First-principles data

Sr2NiPd4Sn3 (P-4m2) by r2SCAN meta-GGA -> modulus of rigidity 17.3 GPa, E-modulus 48.6 GPa, Poisson's coefficient ν 0.40, density 7.66 g/cm3, bulk modulus 79.7 GPa, universal anisotropy index A^U 0.52
Ag2CuPtO4 (P2/m) by r2SCAN meta-GGA -> modulus of rigidity 31.8 GPa, E-modulus 88.6 GPa, Poisson's coefficient ν 0.39, density 8.50 g/cm3, bulk modulus 136 GPa, universal anisotropy index A^U 4.4
C17H14CoN2O4 (P-1) by r²SCAN+rVV10 -> modulus of rigidity 6.7 GPa, E-modulus 18.0 GPa, Poisson's coefficient ν 0.35, density 1.79 g/cm3, bulk modulus 19.0 GPa, universal anisotropy index A^U 4.6
Ba3Lu2O6 (Cmce) by r2SCAN meta-GGA -> modulus of rigidity 42 GPa, E-modulus 110 GPa